Compound; Space group; System; Theory; Remark; Result
CaLiBrCl2; P21/m; -; r²SCAN+rVV10; -; "m*_DOS (electrons) 3.1 m_0; CB effective density of states at 300 K 1.4e+20 per cm³; gap to the next-higher conduction band 0.00 eV; hole mass 3.8 m_0; mh* (DOS) 4.7 m_0; effective density of states in the valence band at 300 K 2.6e+20 per cm³"
triiron nitride; P-6m2; -; DFT-PBEsol; -; E_form -0.10 eV/atom
TmPt2B; P6222; -; DFT-r2SCAN; -; "Tm 5d partial density of states at the Fermi level per eV per Tm atom 0.38; Pt 5d partial density of states at the Fermi level per eV per Pt atom 0.072; B 2p partial density of states at the Fermi level per eV per B atom 0.10"
ternary skutterudite Rh2Ge3Se3; R-3; N on Se's site, site 18f at 0.05 0.6 0.6; DFT-HSE06; -; "trap level Et − Ev (0/-) 0.00 eV; trap depth Ec − Et (0/-) 0.97 eV"
GaK3Cs4As2; C2/m; -; DFT-r2SCAN; -; magnetic moment 0.00 Bohr magnetons per atom
zinc silicate-II; -; conduction electrons; HSE06 + SOC; -; "absolute Seebeck coefficient S(T = 900 K) at doping level N = 1e+18 cm⁻³ -508 μV K⁻¹; absolute Seebeck coefficient S(T = 900 K) at doping level N = 1e+19 cm⁻³ -312 μV K⁻¹; absolute Seebeck coefficient S(T = 900 K) at doping level N = 1e+20 cm⁻³ -135 μV K⁻¹"
V6GeSb; Pm-3; (111) surface, half a layer of Ge termination above 3 V; DFT-r2SCAN; -; outward displacement of the outermost Ge atoms relative to the slab centre -0.30 angstrom
PuLaCaN3; P21/m; -; DFT-r2SCAN; -; site-resolved magnetic moment (Pu) 3.74 μB
CuTlO; I-4m2; -; DFT-r2SCAN; -; effective mass of electrons 0.51 m_0
Bi2PtPdSr; P21/m; -; r²SCAN+rVV10; -; "Sr 4d partial density of states at the Fermi level per eV per Sr atom 0.33; Pd 4d partial density of states at the Fermi level per eV per Pd atom 0.20; Pt 5d partial density of states at the Fermi level per eV per Pt atom 0.37; Bi 6s partial density of states at the Fermi level per eV per Bi atom 0.041; Bi 6p partial density of states at the Fermi level per eV per Bi atom 0.46"
non-crystalline Si40N40O20; -; interstitial H; DFT-HSE06; "this method missed its lab check in oxides; a learned potential made the glass; only 5 of 12 sites gave a value"; "1σ site-to-site variation in the vertical trap level above EV, charge state change 0 to +1 0.52 eV; 1σ site-to-site variation in the vertical trap level above EV, charge state change 0 to -1 0.47 eV"
orthorhombic lithium vanadyl phosphate; -; (101) surface, O termination above half a layer of Li and VO2, from the bulk band edges; r²SCAN+U; -; E_vac − E_VBM 5.97 eV